| Formula | Symmetry | Theory | Result |
|---|---|---|---|
| La4SiSeS2 | P2/m | r2SCAN+rVV10 | unit-cell volume (8 atoms) 218.6 Å³ |
| Nb2Mo | P-3m1 | PET-MAD-S 1.6 (machine-learned potential) | unit cell volume (3 atoms) 51.91 Å³ |
| Sc6Mg2O | Fm-3m | PBEsol | cell volume 730.1 Å³; number of formula units Z 4; volume per atom 20.28 Å³ |
| Sr3MoO6 | C2/m | MACE-MPA-0 (machine-learned potential) | volume of the unit cell (20 atoms) 306.5 Å³ |
| SnSi2 | Imma | PET-MAD-S 1.6 (machine-learned potential) | volume of the unit cell (Z = 4) 291.6 Å³ |
| UNiGa | P-62m | r²SCAN | unit cell volume 156.0 Å³; number of atoms in the cell 9 |
| Eu2NiBeSi2 | P-6m2 | r²SCAN | conventional cell volume 118.7 Å³; number of formula units Z 1 |
| Ba2BN2I | R-3m | SG4 | unit cell volume (hexagonal axes) 471.9 Å³; number of atoms in the cell 18; volume per atom 26.21 Å³ |